r2SCAN+SOC predicts that electrons in SrP2 (P21/c) (remark: The undoped crystal's own electrons and holes change the coefficient by 10 μV/K or more up to 10¹⁸ per cm³ at 900 K, and the second set's often at heavier doping and lower temperature too. Those values hang on the gap, and on giving electrons and holes the same relaxation time. r2SCAN usually makes a gap too narrow. HSE06 gives these bands a gap of 1.44 eV) has a highest power factor over relaxation time (300 K) of 5.6 ×10¹⁰ W/(m K² s), a highest power factor over relaxation time (600 K) of 17 ×10¹⁰ W/(m K² s) and a highest power factor over relaxation time (900 K) of 28 ×10¹⁰ W/(m K² s).

r2SCAN meta-GGA predicts that CaAu2Sn2 (P2_1/m, monoclinic) has a lowest optical phonon at the zone centre (negative if imaginary) of 22.88 cm⁻¹.

PBEsol on HSE06 bands gives electron transport in 1T-ZrSe2 (P-3m1, trigonal) (remark: The power factor isn't converged with the carriers' mesh of wavevectors) a drift mobility at 300 K of 49 cm²/(V s), a weighted mobility at 300 K of 100 cm²/(V s), a diffusion coefficient at 300 K of 1.3 cm²/s, a momentum relaxation time at 300 K of 15 fs, an acoustic branches share of resistance to nearest 5 percent of 5 and a conductivity mass at 300 K of 0.55 m_e.

r2SCAN+rVV10 predicts that ML tungsten disulfide in contact with Td-MoTe2 has a unrelaxed work of separation of 0.270 J/m², a spacing of 3.45 Å, a work function of the contact of 4.73 eV and a change of vacuum level on adding the sheet of 0.0634 eV.

r2SCAN+U gives the (010) face of Ni-diopside (CaNiSi2O6) (top layer a half-occupied layer of O, then Ca) a surface energy of 1.08 J/m2.

r2SCAN+U gives the (0001) face of LiCr(TeO3)2 (P3, trigonal) a surface energy of 0.45 J/m2.

HSE06 hybrid DFT gives S substituting for O (2-fold site) in In6TeO12 (R-3) (8.33% S) a calculated widest gap near the Fermi level of 2.043 eV and a calculated gap between filled and empty levels of 2.043 eV.

HSE06 hybrid DFT predicts that CsKAuF6 (Cm, monoclinic) has a sizes of the largest moments within atomic spheres (Au) of 0.40 μB and a sizes of the largest moments within atomic spheres (F) of 0.23 μB.

r2SCAN meta-GGA predicts that Zr3NiAu2Al3 (P-62m, hexagonal) has a unscreened plasma energy of free electrons of 2.26 eV, a least unscreened plasma energy over polarisations of 1.55 eV, a lowest plasmon of 15.69 eV, a sunlight absorbed by an opaque piece of 44 %, a daylight through a 10 nm film of 22 % and a width of hyperbolic range of 0.00 eV.

Boltzmann equation in r2SCAN+rVV10, with Mg's mass set to 200.6 predicts that ordered Mg0.5Hg0.5Te (I-42d, tetragonal) (temperature: 300, mass of: Mg, mass: 200.6) has a mean lattice thermal conductivity at 300 K by the Boltzmann equation in r2SCAN, with one element's mass changed of 0.93 W/(m K), a lattice thermal conductivity in its best direction at 300 K by the Boltzmann equation in r2SCAN, with one element's mass changed of 0.96 W/(m K), a lattice thermal conductivity in its worst direction at 300 K by the Boltzmann equation in r2SCAN, with one element's mass changed of 0.91 W/(m K), a ratio of the best direction's lattice thermal conductivity to the worst's at 300 K by the Boltzmann equation in r2SCAN, with one element's mass changed of 1.06, a mean lattice thermal conductivity with one isotope of each element at 300 K by the Boltzmann equation in r2SCAN, with one element's mass changed of 0.93 W/(m K) and a mean width of the phonons, as a share of their frequency, at 300 K by the Boltzmann equation in r2SCAN, with one element's mass changed of 3.50 %.

r2SCAN meta-GGA gives B-type AlP3O9 (evaluated at temperature T = 600 K) a cubic forces at classical thermal displacements percent of harmonic of 17, a four phonon percent of heat carrying phonons scattering of 31 and a tunnelling percent of conductivity of 42.

r2SCAN meta-GGA gives BaPt2S3 (P4_12_12, tetragonal) an elastic constant (C11) of 78.7 GPa, an elastic constant (C12) of 68.5 GPa, an elastic constant (C13) of 55.1 GPa, an elastic constant (C33) of 131 GPa, an elastic constant (C44) of 17.2 GPa and an elastic constant (C66) of 7.2 GPa.

MACE-MPA-0 (machine-learned potential) gives La4Bi3Te (P2/c, monoclinic) ((100) biaxial strain, ε = -1%) an energy relative to the unstrained cell of 1.602 meV/atom and a mean in-plane stress, positive in tension of -0.709 GPa.

Boltzmann equation in r2SCAN gives ZnHfN2 (P3m1, trigonal) a share of the lattice thermal conductivity that is tunnelling between modes at 300 K by the Boltzmann equation in r2SCAN of 2.00 %, a ratio of the best direction's lattice thermal conductivity to the worst's at 300 K by the Boltzmann equation in r2SCAN of 1.35, a lattice thermal conductivity in its worst direction at 300 K by the Boltzmann equation in r2SCAN of 7.00 W/(m K), a mean width of the phonons, as a share of their frequency, at 300 K by the Boltzmann equation in r2SCAN of 3.30 % and a mean lattice thermal conductivity in r2SCAN at 300 K of 8.64 W/(m K).

PBEsol+DMFT predicts that PtFeP2 (P2_1/m, monoclinic) has a largest lasting moment of a d shell in the paramagnet of 0.295 μB, a largest instantaneous moment of a d shell of 1.629 μB and a mass enhancement of the quasiparticles of 1.325.

r2SCAN meta-GGA gives brannerite-type ZnV2O6 an electron density of states mass of 11 m_e, an effective density of conduction states at 300 K of 8.8e+20 per cm³, a distance to the next conduction band of 0.02 eV, a hole mass of 1.5 m_e, a hole density of states mass of 2.8 m_e and an effective density of valence states at 300 K of 1.2e+20 per cm³.